DFT results

With r²SCAN and r²SCAN+rVV10, we obtain for Ga2AlSb3 (I-4m2) a highest infrared-active longitudinal optical mode frequency of 341 cm⁻¹.
Calculations on Lu5Re2O12 (C2/m) with r²SCAN yield an E(VB) − E(VB−1) in the spin channel of the valence-band maximum of 0.27 eV.
With r²SCAN, we obtain for Sc2Ag (Pnma) a formation energy per atom of -0.19 eV per atom.
With r²SCAN, we obtain for Y2PdZn4Ga3 (P-4m2) an unscreened intraband plasma energy of 5.09 eV, a minimum unscreened ħω_p over polarizations of 4.98 eV, a lowest plasmon excitation energy of 13.80 eV, a localised surface plasmon Q factor (−ε1/ε2) for 633 nm light of 0.28, a fraction of incident sunlight absorbed by an opaque specimen of 38 % and a daylight transmission at 10 nm thickness of 31 %.
Calculations on P-3m1 ZrTe2(0001) on P-3m1 La2O3(01-11), fit 2 with r²SCAN+rVV10 with HSE06 band edges (remark: this method failed a lab check: a barrier's change between two metals on one substrate) yield an Ec − EF at the interface of 3.99 eV and an EF − Ev at the interface of 1.28 eV.
Calculations on AgHg2BS4 (Pmn2_1, No. 31) with NEVPT2 yield an E(⁴T_1(F)) of Co²⁺ of 0.81 eV and an E(⁴T_1(P)) of Co²⁺ of 2.35 eV.
With PBEsol, we obtain for ordered TiCo2Ga0.5Al0.5 (P4/mmm, No. 123) a DOS within ~0.2 eV of EF of 0.613 states/eV per atom, an electron spin polarization in an energy window around EF of 31.92 % and a highest spin magnetic moment among all atomic sites of 0.416 μ_B.
With r²SCAN shifted to the HSE06 gap, we obtain for Cs2Th(AsO4)2 (I41/amd) a n(E ⊥ c) at 589 nm of 1.71 and a refractive index at 589 nm for light polarized along c of 1.73.
Calculations on TlCuTiTe3 (P2_1/m, No. 11) with r²SCAN+rVV10 yield a me* of 0.91 m_e.
Calculations on chalcopyrite CGSe (temperature: 300) with Boltzmann equation in r²SCAN yield an isotropic average of the lattice thermal conductivity tensor at room temperature (Boltzmann transport, r2SCAN meta-GGA) of 8.25 W/m-K, a smallest eigenvalue of the κL tensor at room temperature (r2SCAN-BTE) of 8.02 W/m-K, a max/min LTC anisotropy at room temperature (DFT-r2SCAN + BTE) of 1.09, an average relative linewidth ⟨Γ/ω⟩ at room temperature from the r2SCAN phonon Boltzmann equation of 1.68 % and a relative coherence contribution to the lattice thermal conductivity at room temperature (BTE, r2SCAN) of 1.63 %.
With r²SCAN, we obtain for Y3SiS2 (P-3m1, No. 164) a volume of 22.7 Å³ per atom.
Calculations on Sr12Ag6In (Im-3, No. 204) with r²SCAN yield an ωp of 1.80 eV, an rms Fermi velocity ⟨v_F²⟩^(1/2) of 2.43 ×10⁵ m/s and a resistivity–mean free path product (ρλ) of 39.7 ×10⁻¹⁶ Ω m².
With r²SCAN+rVV10, we obtain for C9H11N3O2 (Cc) a convex hull distance ΔE_hull of 320 meV atom⁻¹, a cohesive energy of 4.69 eV per atom and a ρ of 1.43 g/cm^3.
Calculations on CaTiIr2Si (I-4m2, No. 119) with r²SCAN yield an elastic constant C11 of 169 GPa, an elastic constant C12 of 127 GPa, an elastic constant C13 of 128 GPa, an elastic constant C33 of 228 GPa, an elastic constant C44 of 37.7 GPa and an elastic constant C66 of 65.3 GPa.
With r²SCAN, we obtain for MgFe2CoC (P4/mmm, No. 123) a mean Bader basin volume V_Bader of Mg of 5.4 Å³, a mean Bader basin volume V_Bader of Fe of 14.2 Å³, a mean Bader basin volume V_Bader of Co of 14.4 Å³ and a mean Bader basin volume V_Bader of C of 9.7 Å³.
With SevenNet-0 (machine-learned potential), we obtain for FeHfSb2 (P-3m1) (remark: doubtful: it relaxed to a cell whose proportions differ from the given one's by over 8%) a Γ-point frequency of the computational cell's topmost phonon branch of 213.2 cm⁻¹.
With r²SCAN, we obtain for the point defect V_Si (q = 0) in Ge2SiO6 (C2/c, No. 15) (silicon-rich environment) an unrelaxed formation energy E_f of 15.89 eV and a total magnetic moment change ΔM of 2 μ_B.
Calculations on Li2PbTeO6 (Pnn2) with r²SCAN yield a per-atom electron population of the occupied Pb(6s) states of 0.9, a band center ε_6s − E_VBM of occupied Pb states of -6.97 eV, a per-atom electron population of the occupied Pb(6p) states of 0.9, a band center ε_6p − E_VBM of occupied Pb states of -3.52 eV, a per-atom electron population of the occupied Te(5s) states of 0.7 and a band center ε_5s − E_VBM of occupied Te states of -9.23 eV.
With r²SCAN+U, we obtain for Co2Ge3SbO12 (Cmm2, No. 35) a shear modulus of 126 GPa and a tensile modulus of 321 GPa.
With r²SCAN+rVV10 with HSE06 band edges, we obtain for the point defect Eu_Mg in MgSnAsP (I2_12_12_1, No. 24) an emission bandwidth at room temperature for electron capture by a center of charge +1 of 0.24 eV.
Calculations on NiAu (P4/nmm) (at 6 GPa) with r²SCAN yield a minimum optical phonon frequency ω_min at the Γ point (imaginary modes negative) of 79.83 cm⁻¹.
With r²SCAN, we obtain for ZrBeSi (P6_3/mmc, No. 194) a small-sphere absorption in water over the 400–700 nm range of 14 μm²/μm³ and a small-sphere absorption in water over the 700–1350 nm range of 5.1 μm²/μm³.
With HSE06, we obtain for MgAgP (F-43m, No. 216) an optical permittivity ε_opt of 10.8, a n of 3.28, a birefringence Δn of 0.000, a sub-bandgap reflectance of 0.284 and an electronic polarizability αe of 10.4 Å³ per formula unit.
Calculations on the point defect V_S in Sr2ScGaS5 (Cmc2_1, No. 36) (4a position (0, 0.29, 0.02), optimal growth conditions for forming this defect) with r²SCAN with HSE06 band edges (remark: further charges may be stable) yield a formation energy ΔEf with the Fermi level at the center of the bandgap of 1.35 eV.
Calculations on Sc5CoCu2 (Pbam, No. 55) with r²SCAN yield a worst-axis ρ0λ of 37.8 ×10⁻¹⁶ Ω m² and a spin polarization P of the electric current of -1 %.
Calculations on CaNiCoO(PO4)2 (Pm) with r²SCAN+U yield a formation energy per atom of -2.19 eV per atom.
With r²SCAN, we obtain for Hf4AgIn (Cmmm, No. 65) a mean Bader basin volume V_Bader of Hf of 19.2 Å³, a mean Bader basin volume V_Bader of Ag of 23.8 Å³ and a mean Bader basin volume V_Bader of In of 24.9 Å³.
With r²SCAN+rVV10, we obtain for the Pb2ZrTiO6(100) [I4mm] [perovskite (110)]/LaLuO3(100) [Pnma] interface a shortest film–substrate distance of 1.98 Å.
Calculations on C6H6AgNO4 (P2_1/c, No. 14) with HSE06 yield a computed energy gap of 3.15 eV.
Calculations on ZnGa6GeP8 (P-42m, No. 111) with r²SCAN yield a strain ε of the best symmetry-retaining coincidence lattice with Si(001) of 0.1 %, a smallest commensurate supercell area on Si(001) with at most 2% strain of 30 Å², an epitaxial strain on Si(001) (best simple symmetry-preserving lattice match) of 0.1 % and an ε_misfit on Si(001) (best simple lattice match) of 0.1 %.
Calculations on RhPt (P4/mmm) with r²SCAN yield a Rh quadrupolar asymmetry parameter ηQ of 0.00.
Calculations on PbYCuS3 (Pnma, No. 62) with r²SCAN shifted to the HSE06 gap yield a computed offset of the absorption onset above the band gap of 0.12 eV, a photon energy at which the direct absorption coefficient reaches 10 μm⁻¹ of 3.16 eV, an absorption coefficient at 589 nm from direct transitions of 0.00 per μm and an ideal PCE at 0.5 μm absorber thickness (direct transitions only) of 9.3 %.